Computed values

## K1 Mo2 Se6 V1 (space group P-62m, No. 189)
r²SCAN results
cell volume (10 atoms): 253.1 Å³

## body-centered cubic Tl
MACE-MPA-0 (machine-learned potential) results
cell volume (2 atoms): 63.37 Å³
volume per atom: 31.68 Å³

## Al1 Ga1 Nb2 Zr2 (space group Cmcm, No. 63)
HSE12s results
cell volume: 457.5 Å³
number of formula units Z: 4

## BaAuSb (space group P63/mmc)
r2SCAN+rVV10 results
cell volume (6 atoms): 183.9 Å³

## NbTe4 (space group P4/mcc)
optPBE-vdW results
cell volume: 307.4 Å³
number of atoms in the cell: 10

## Br5 Cs1 Pb1 Tl2 (space group Immm, No. 71)
r2SCAN+rVV10 results
cell volume: 722.7 Å³
number of formula units Z: 2

## As1 Ga3 P2 (space group I-4m2, No. 119)
GFN1-xTB (tight binding) results
cell volume (12 atoms): 275.5 Å³

## Hf1 Pt1 S4 (space group P2/m, No. 10)
PBE+D3(BJ) results
cell volume (6 atoms): 118.5 Å³
volume per atom: 19.74 Å³

## Bi1 Co1 In2 La1 (space group P4/mmm, No. 123)
r²SCAN results
cell volume (5 atoms): 128.2 Å³

## ordered Cs0.5Rb0.5GeF3 (space group Pm, No. 6)
HSE results
cell volume: 226.2 Å³
number of atoms in the cell: 10
volume per atom: 22.62 Å³

## Ge1 Mo1 Ru1 (space group P-6m2, No. 187)
LDA results
cell volume (Z = 1): 41.96 Å³

## Mg1 Rh1 Ru1 Zr1 (space group F-43m, No. 216)
GGA-PBEsol results
cell volume: 252.1 Å³
number of atoms in the cell: 16
volume per atom: 15.76 Å³

## Mo1 S4 W1 (space group P-6m2, No. 187)
r2SCAN+rVV10 results
cell volume: 108.6 Å³
number of formula units Z: 1

## bcc Pd
GGA-PBE results
cell volume (2 atoms): 30.83 Å³
volume per atom: 15.41 Å³

## Ge1 La3 Se2 (space group C2/m, No. 12)
r2SCAN+SOC results
cell volume: 353.9 Å³
number of atoms in the cell: 12
volume per atom: 29.49 Å³

## Mg3 Se1 Te2 (space group P-3m1, No. 164)
r²SCAN results
cell volume: 145.6 Å³
number of formula units Z: 1

## FrAlS2 (space group C2/c)
r2SCAN+rVV10 results
cell volume (16 atoms): 499.7 Å³

## Ni1 Ru1 Sc2 (space group P4/mmm, No. 123)
PET-OMat-S (machine-learned potential) results
cell volume (4 atoms): 64.88 Å³

## Bi1 Na1 S2 (space group Pm, No. 6)
PET-OMat-S (machine-learned potential) results
cell volume (4 atoms): 101.0 Å³

## Nb2 Ni1 S4 Te2 (space group C2/m, No. 12)
rVV10 results
cell volume (Z = 2): 395.6 Å³

## ordered In0.5Al0.25Ga0.25P0.75As0.25 (space group Amm2, No. 38)
LAK results
cell volume (16 atoms): 390.0 Å³
volume per atom: 24.38 Å³

## Au1 F5 Zn1 (space group P-1, No. 2)
r²SCAN results
cell volume: 97.51 Å³
number of formula units Z: 1

## Al5 Cu1 Ni4 (space group P4/mmm, No. 123)
HSE results
cell volume: 120.2 Å³
number of formula units Z: 1
volume per atom: 12.02 Å³

## Ni6 O29 Sr18 (space group Pmmm, No. 47)
r²SCAN results
cell volume: 740.9 Å³
number of formula units Z: 1

## O2 Sc2 Se1 (space group I4/mmm, No. 139)
LDA results
cell volume (10 atoms): 139.7 Å³

## Al1 P1 Se1 Zn1 (space group R3m, No. 160)
HSE results
cell volume (hexagonal axes, Z = 3): 259.5 Å³
volume per atom: 21.63 Å³

## O6 Ru1 Sr2 Ti1 (space group I4/mmm, No. 139)
PET-OMat-S (machine-learned potential) results
cell volume: 246.3 Å³
number of atoms in the cell: 20

## Cd1 Cl6 Mg2 (space group P-31m, No. 162)
SevenNet-0+D3(BJ) (machine-learned potential) results
cell volume: 212.7 Å³
number of atoms in the cell: 9

## O2 Sn1 (space group P3_221, No. 154)
GGA-PBE results
cell volume: 164.9 Å³
number of formula units Z: 3

## Ca1 I3 In1 (space group R3m, No. 160)
r²SCAN results
cell volume (hexagonal axes, 15 atoms): 715.5 Å³
volume per atom: 47.70 Å³

## MnP4O12 (space group P21)
r2SCAN+U results
cell volume (Z = 2): 472.6 Å³

## As1 Ca8 Ge7 O24 (space group P-1, No. 2)
r2SCANh results
cell volume (Z = 1): 416.4 Å³